* P3Rb2 (Fmmm), neutral Rb vacancy (V_Rb) (10-fold site), 30 atoms/cell: r2SCAN mean radial shift ⟨Δr⟩ of the defect's first neighbours (negative if inward) 0.058 Å, max. displacement of host atoms 0.187 Å
* Al2Se3 (Cc): HSE06 theoretical E_gap 2.97 eV; vs observed: band gap = 3.1 eV (α, monoclinic)
* In2Se2S (I41md): r2SCAN r2SCAN electron-phonon coupling constant λ at a doping of 0.1 holes per atom 0.54, logarithmic average phonon frequency ω_log at 0.1 holes per atom in r2SCAN 3.6 meV, superconducting Tc from an anisotropic r2SCAN calculation at a hole concentration of 0.1 per atom 0.5 K, SC transition temperature (r2SCAN, hole-doped, 0.1 h⁺/atom) 0.5 K
* Nb6O13 (C2/m): r2SCAN elastic constant C44 44.3 GPa, elastic constant C55 50.7 GPa, elastic constant C66 42.5 GPa, elastic constant C15 -3.0 GPa, elastic constant C25 4.6 GPa, elastic constant C35 -5.9 GPa
* MoS2/MoSi2N4 heterobilayer: r2SCAN+rVV10 E_bind 19.30 meV Å⁻², separation between the two sheets 3.304 Å, interface dipole potential step 0.148 eV
* Cu3PdZn4 (I4/mmm): r2SCAN Zn NQCC (absolute value) 4.49 MHz, position of the highest-frequency peak in the zinc NQR spectrum 1.34 MHz
* AuRhY2 (P4/mmm): r2SCAN average Bader charge of Y 1.67 e, average Bader charge of Rh -1.77 e, average Bader charge of Au -1.57 e
* Y2Ni7 (R-3m): r2SCAN bulk modulus 150 GPa
* O2Zr (Pca21), Li dopant on a Zr site (Li_Zr), defect formation energy minimized over growth conditions: r2SCAN with HSE06 band edges (remark: further charges may be stable) formation energy (EF = Eg/2) 0.64 eV
* NASICON-type CaO24P6Ti4: r2SCAN Ca-site Vzz -5.27 ×10²¹ V/m², EFG asymmetry (Ca) 0.00, Ca NQCC (absolute value) 5.20 MHz, position of the highest-frequency peak in the calcium NQR spectrum 1.11 MHz, P-site Vzz 0.99 ×10²¹ V/m², EFG asymmetry (P) 0.80
* A7 Sb, +1% (11-20) biaxial strain: r2SCAN lowest Γ-point phonon frequency excluding acoustic modes (imaginary reported as negative) 113.5 cm⁻¹
* GeO6OsSr (C2): r2SCAN electron effective mass 32.00 m_e
* orthorhombic Sb2Se3 (Pnma): r2SCAN+rVV10, without spin-orbit coupling, at 300 K conduction-band density of states effective mass 1.46 m_e, valence-band DOS effective mass 2.83 m_e
* Ba6S8Zr (Fm-3m), electrons as charge carriers: r2SCAN+SOC maximum power factor per unit relaxation time (PF/τ) at room temperature 11 ×10¹⁰ W/(m K² s), maximum power factor per unit relaxation time (PF/τ) at 600 K 27 ×10¹⁰ W/(m K² s), maximum power factor per unit relaxation time (PF/τ) at 900 K 40 ×10¹⁰ W/(m K² s)
* GaHfTi2 (P4/mmm): PET-MAD-S 1.6 (machine-learned potential) mean atomic volume 17.4 Å³ per atom
* Be2Se5Zn3 (R3m): PBEsol lowest Γ-point phonon frequency excluding acoustic modes (imaginary reported as negative) 41.53 cm⁻¹, average ε∞ 6.769, orientationally averaged refractive index in the long-wavelength limit 2.602, refractive index difference ne − no 0.031